Simulation summary

formula, space group, system, theory, remark, "S (600 K, doping 1e+18 cm⁻³) [uV/K]", "S (600 K, doping 1e+19 cm⁻³) [uV/K]", "S (600 K, doping 1e+20 cm⁻³) [uV/K]", "S (600 K, doping 1e+21 cm⁻³) [uV/K]"
Sr2CrO5, C2/m, holes, HSE06 + spin-orbit coupling, -, 747, 548, 350, 145
Ba2SrMoO6, I4/m, holes, r2SCAN + spin-orbit coupling, "The holes are so heavy that they may hop rather than move in bands, which the calculation assumes", 842, 644, 446, 246
F6 Ho1 Na1 Rb2, "I4/m, No. 87", holes, r2SCAN + spin-orbit coupling, "The holes are so heavy that they may hop rather than move in bands, which the calculation assumes", 892, 693, 495, 296
half-Heusler ZrPdSn, -, holes, r2SCAN + spin-orbit coupling, "The undoped crystal's own electrons and holes change the coefficient by 10 μV/K or more up to 10¹⁹ per cm³ at 600 K and up to 10²⁰ at 900 K, and the second set's often at heavier doping and lower temperature too. Those values, of which some even have their sign reversed, hang on the gap, and on giving electrons and holes the same relaxation time. HSE06 gives these bands a gap of 0.63 eV", 161, 454, 278, 113
As1 Ga3 Se1 Te2, "Cm, No. 8", holes, r2SCAN + spin-orbit coupling, "The undoped crystal's own electrons and holes change the coefficient by 10 μV/K or more up to 10¹⁸ per cm³ at 900 K, and the second set's often at heavier doping and lower temperature too. Those values hang on the gap, and on giving electrons and holes the same relaxation time. r2SCAN usually makes a gap too narrow. HSE06 gives these bands a gap of 1.31 eV", 559, 364, 188, 68
C2H3CuN4, "P21/c, No. 14", holes, HSE06 + spin-orbit coupling, -, 758, 560, 361, 158
Ga2S3, Imm2, holes, r2SCAN + spin-orbit coupling, -, 674, 476, 282, 110
Ba1 Ga2 O4, "Cmc21, No. 36", holes, r2SCAN + spin-orbit coupling, "The holes are so heavy that they may hop rather than move in bands, which the calculation assumes", 848, 649, 451, 251